Simulation summary

optB86b-vdW run on Ag4Bi2Sr (R-3m, No. 166) finished: formation energy from the elements = -0.21 eV atom⁻¹
r2SCAN run on CrNi6Ta (Pmm2, No. 25) finished: N(E_F) with SOC = 0.70 per eV per atom, binding energy per atom relative to free atoms (SOC included) = 4.95 eV atom⁻¹
r2SCAN run on Nb2Fe3Co (P63/mmc), (10-12) surface finished: E_vac − E_F = 3.97 eV
LDA run on O6RaSb2 (P-31m, No. 162) (remark: doubtful) finished: reciprocal of the direction-averaged inverse hole effective mass = 1.887 m_0
r2SCAN run on Ca6MgSr (Amm2, No. 38) finished: resistivity × MFP, worst axis = 52.7 ×10⁻¹⁶ Ω m², spin polarization of the current = -36 %
r2SCAN+U run on Ca4O7V3 (Immm, No. 71) finished: net magnetization = 0.00 Bohr magnetons per atom
r2SCAN run on scheelite-type HfSiO4 (I41/a), at 600 K finished: median mean free path of heat carriers = 32 nm, median group velocity v_g of the heat carriers = 3.6 km/s, median lifetime of the phonons responsible for heat conduction = 7.9 ps
HSE06 run on sinoite (N2OSi2), B_Si-C_N complex (remark: B_Si–C_N can rearrange into a lower defect) finished: E_b for Fermi energy at mid-gap (energy released on pairing) = -0.30 eV, E_b for Fermi energy at the conduction band edge (energy released on pairing) = -1.10 eV, E_b for neutral pair from neutral constituents (energy released on pairing) = 0.70 eV
r2SCAN shifted to the HSE06 gap run on AuCsI4O12 (P-1, No. 2) finished: static refractive index n(0) = 2.04, clamped-ion dielectric permittivity ε(∞) = 4.17, refractive index n (λ = 589 nm) = 2.12, Δn (long-wavelength limit) = 0.226, birefringence at 589 nm = 0.271, Abbe no. = 18
r2SCAN+U run on Mn3O8W2 (C2/c, No. 15) finished: formation energy from the elements = -1.97 eV atom⁻¹
r2SCAN with HSE06 band edges run on Ga4O8Si (C2/m, No. 12), Cl_O, site 4i at 0.35 0 0.54 finished: luminescence band width at 300 K for capture of a hole by the defect with charge 0 = 0.71 eV
r2SCAN run on Ti3Pt2NiGe3 (P3m1) finished: formation energy from the elements = -0.88 eV atom⁻¹